Calculations on C10H8N2O4S [P-1] with r2SCAN+rVV10 yield a formation energy relative to the convex hull of 364 meV per atom, a cohesive energy (E_coh) of 4.98 eV atom⁻¹ and a ρ of 1.67 g/cm^3.